DFT results

r2SCAN meta-GGA gives Sc2YGe (space group P4/mmm) (remark: the magnetic order is undecided) a magnetic moment per formula unit of 0.87 μB.